DFT results

amorphous Zr16.67Si16.67O66.67 (at.%), La_Zr defect, mean over sites, Fermi level at the valence band's top, against double hcp La and ω-Zr by DFT (r2SCAN) (remark: the same calculation in HSE06 failed its lab check; a learned potential made the glass) => E_form for charge state 0 2.32 eV, E_form for charge state -1 3.07 eV
interface between NiGa and ZnO(000-1) by r2SCAN with HSE06 band edges (remark: this method failed its lab check) => electron barrier height -0.26 eV, hole barrier height 2.76 eV
C9H10HoN3O9 [P-1] by r2SCAN+rVV10 shifted to the HSE06 gap => refractive index n at 45° from [100] (λ = 589 nm) 1.55, 589 nm refractive index for polarization 16° off the c-axis 1.84, n(589 nm) at 56° from the b axis 1.95
Rb5SmO4 [Pmmn] by r2SCAN+rVV10 => energy separation between the two highest valence bands 0.03 eV
SrNbO2N [Ima2] by r2SCAN shifted to the HSE06 gap => calculated absorption onset energy minus bandgap 0.01 eV, direct contribution to the absorption coefficient at 589 nm 7.5 per μm, ideal solar cell efficiency for a 0.5 μm thick absorber with direct absorption only 33.3 %
RbTl2MoF6 [P2_1/c] by r2SCAN+U shifted to the HSE06 gap => refractive index extrapolated to infinite wavelength 1.73, ε∞ 2.98, optical constant n at 589 nm 1.76, optical birefringence (λ → ∞) 0.020, birefringence at 589 nm 0.022, Abbe's number 27
Ca2RuRhO6 [C2/m] by mBEEF => volume 11 Å³ per atom
ZrPt5Al [P4/mmm] by DFT (r2SCAN) => Pt–Al nearest-neighbor distance 2.52 Å, Zr–Pt nearest-neighbor distance 2.83 Å